[SG4] BaHOCl in P63mc, on the lattice of BaHOBr: low-frequency dielectric constant = 8.5
[r2SCAN+U] NiCO4 in P21, monoclinic: hole mass along an axis tilted 17° from [10−1] = 7.8 mₑ, m*_h,b = 13 mₑ, m* of holes at 35° from the normal to (100) = 17 mₑ
[DFT-PBEsol] Mg3WN3 in Cmcm, orthorhombic, (001)-oriented surface, 11.1 Å slab: work function Φ = 3.38 eV
[DFT-r2SCAN] Mo2AlC in R3m: molybdenum 4d occupation number per atom = 5.2, centroid of the occupied Mo 4d PDOS (E_F = 0) = -3.52 eV, aluminum 3p occupation number per atom = 2.1, centroid of the occupied Al 3p PDOS (E_F = 0) = -3.82 eV, carbon 2p occupation number per atom = 3.0, centroid of the occupied C 2p PDOS (E_F = 0) = -5.79 eV
[r2SCAN+rVV10] SrInAlS4 in Cmcm, orthorhombic: E_form = -1.41 eV per atom
[r2SCAN+rVV10] C4H5DyN2O7S in P21/c, monoclinic: elastic constant C44 = 14.3 GPa, elastic constant C55 = 23.9 GPa, elastic constant C66 = 7.9 GPa, elastic constant C15 = 9.4 GPa, elastic constant C25 = 1.8 GPa, elastic constant C35 = 2.9 GPa
[r2SCAN+rVV10 shifted to the HSE06 gap] C2H8Cl2N4O2Zn in P-1, triclinic: photon energy hν at the 1 per micron onset of direct absorption = 6.77 eV, computed optical absorption onset relative to E_g = 0.32 eV, photon energy hν at the 10 per micron onset of direct absorption = 7.10 eV, direct contribution to the absorption coefficient at 589 nm = 0.00 per μm, η_max of an ideal 0.5 μm thick solar cell (direct transitions only) = 0.0 %
[DFT-r2SCAN] RhPt2Zn in Cmmm, orthorhombic (remark: metallic, and in good metals electrons carry most of the heat): B/G = 2.37, longitudinal acoustic velocity = 4.82 km s⁻¹, transverse sound velocity = 2.51 km s⁻¹, mean sound speed = 2.80 km s⁻¹, T_D = 343 K, κ_L,min = 0.93 W m-1 K-1
[DFT-HSE06] Sr2FeO3Br in P4/nmm, tetragonal, O 1s: core-level-to-VBM binding energy difference = 526.71 eV
[DFT-r2SCAN] alpha-Al2O3 in R-3c, N on O's site next to interstitial Cu (remark: the host may rearrange around N_O–Cu_i(-2)): metastable transition level ε(-/2-) measured from the VBM = 6.33 eV
[DFT-HSE06] Sr2AlO3H in I4mm, tetragonal, (110) plane strained biaxially by -1.5%: computed bandgap = 5.30 eV
[r2SCAN with HSE06's shift] amorphous Si86B7Zr7 oxynitride with 74% N (remark: a learned potential made the glass): computed Tauc optical gap = 3.681 eV, refractive index n at λ = 633 nm = 1.966
[PET-OMAD-S (machine-learned potential)] ordered InP0.5As0.5 in P4/mmm, tetragonal, (110)-oriented surface, 8.3 Å slab: surface formation energy = 0.43 J/m2
[DFT-r2SCAN] Ag2V3SbS6 in Amm2, orthorhombic: ρλ product along the least favorable axis = 51.0 ×10⁻¹⁶ Ω m²
[DFT-r2SCAN] YScN2 in R-3m: centre of the most intense infrared absorption band = 236 1/cm, intensity of the strongest IR band = 5928 km/mol, infrared intensity sum = 9204 km/mol, highest LO frequency of the IR-active modes = 598 1/cm
[HSE06+D3(BJ)] ordered TiS1.5Te0.5 in P3m1, trigonal: E_form = -1.40 eV per atom
[PET-OMat-S (machine-learned potential)] YAlGeO5 in Pbam, orthorhombic, (010) plane strained biaxially by +3%: total energy per atom referenced to zero strain = 17.59 meV per atom, average in-plane normal stress (+ tensile, − compressive) = 8.077 GPa
[r2SCAN + SOC] BiTaO4 in I41/a, holes: peak τ-scaled power factor σS²/τ at room temperature = 19 ×10¹⁰ W/(m K² s), peak τ-scaled power factor σS²/τ at 600 K = 40 ×10¹⁰ W/(m K² s), peak τ-scaled power factor σS²/τ at 900 K = 57 ×10¹⁰ W/(m K² s)
[PBE0] zircon-type hafnium silicate, N_O-Si_Hf: E_bind ((N_O–Si_Hf)^3+ from N_O^3+ + Si_Hf^0, positive = bound) = 4.09 eV, E_bind ((N_O–Si_Hf)^+ from N_O^+ + Si_Hf^0, positive = bound) = 1.85 eV, E_bind ((N_O–Si_Hf)^0 from N_O^0 + Si_Hf^0, positive = bound) = 0.79 eV, E_bind ((N_O–Si_Hf)^- from N_O^- + Si_Hf^0, positive = bound) = 0.89 eV, E_bind ((N_O–Si_Hf)^2- from N_O^- + Si_Hf^-, positive = bound) = 0.58 eV, E_bind ((N_O–Si_Hf)^3- from N_O^- + Si_Hf^2-, positive = bound) = -0.23 eV
[DFT-r2SCAN] Zr2Nb3Si4 in P21/c, monoclinic: E_form = -0.92 eV per atom
[r2SCAN+rVV10] SrRhSi in P4/nmm, tetragonal: silicon electric field gradient (V_zz) = 0.62 ×10²¹ V/m², Si quadrupolar asymmetry parameter η_Q = 0.00
[r2SCAN+rVV10 with HSE06 band edges] vertical GaTe/Mo0.75W0.25Te2 heterostructure of monolayers: conduction-band offset (GaTe minus Mo0.75W0.25Te2) = 0.124 eV
[DFT-r2SCAN] NiPd3Si4 in P21/m, monoclinic: u_rms(Si) along a at 298 K = 0.077 Å, r.m.s. amplitude of vibration of silicon parallel to the b axis at 298 K = 0.077 Å, Si c-axis RMS displacement at 298 K = 0.077 Å
[r2SCAN+U] TaV2MoO6 in R3, rhombohedral: net magnetic moment μ = 0.00 μ_B/atom
[DFT-r2SCAN] Ba4CuZn2Si20 in Ama2, orthorhombic: barium 5p occupation number per atom = 6.0, centroid of the occupied Ba 5p PDOS (E_F = 0) = -14.52 eV, copper 3d occupation number per atom = 9.7, centroid of the occupied Cu 3d PDOS (E_F = 0) = -3.56 eV, zinc 3d occupation number per atom = 9.9, centroid of the occupied Zn 3d PDOS (E_F = 0) = -7.73 eV
[HSE06 + SOC] CaZnGe in P-6m2, electrons: Seebeck coefficient (1e+18 cm⁻³ doping, 600 K) = -10 μV/K, Seebeck coefficient (1e+19 cm⁻³ doping, 600 K) = -10 μV/K, Seebeck coefficient (1e+20 cm⁻³ doping, 600 K) = -11 μV/K, Seebeck coefficient (1e+21 cm⁻³ doping, 600 K) = -13 μV/K
[DFT-r2SCAN] Hf2Ni3Al9 in C2/c, monoclinic: hafnium electric field gradient (V_zz) = -8.10 ×10²¹ V/m², Hf quadrupolar asymmetry parameter η_Q = 0.70, modulus of the hafnium nuclear quadrupole coupling e²Qq/h = 660 MHz, highest zero-field quadrupole resonance frequency of the Hf nuclei = 134 MHz
[DFT-r2SCAN] Ag2SbO4 in P4122, tetragonal: oxygen 2p occupation number per atom = 5.0, centre of gravity of the occupied O 2p states with respect to the top of the valence band = -3.67 eV
[r2SCAN+D3(BJ)] C40H42 in P-1, at 1 GPa: average electron effective mass = 2.70 mₑ
[DFT-r2SCAN] Rh2IrIn3 in Cmmm, orthorhombic: partial DOS of Rh 4d states at E_F per eV and Rh atom = 0.84, partial DOS of Ir 5d states at E_F per eV and Ir atom = 0.73, partial DOS of In 5s states at E_F per eV and In atom = 0.021, partial DOS of In 5p states at E_F per eV and In atom = 0.20
[DFT-r2SCAN] MgPb2Ge2S5 in R3m, rhombohedral: lowest q = 0 optical phonon frequency ν_opt (minus sign if imaginary) = -84.40 1/cm
[DFT-r2SCAN] Zn2Ga in I4/mmm: E_form = 0.06 eV per atom